Calculated properties

Bi2PdCa6 (P-62m) by r2SCAN+rVV10 -> volume of the conventional unit cell (Z = 1) 276.4 Å³
Sc4In5Al2 (P2/m) by r2SCAN -> volume of the conventional unit cell 236.9 Å³, number of atoms in the cell 11, volume per atom 21.54 Å³